First-principles data

r²SCAN predicts that Cu$_{2}$Au in Cmcm has a conventional cell volume of 162.7 Å³ and a number of atoms in the cell of 12.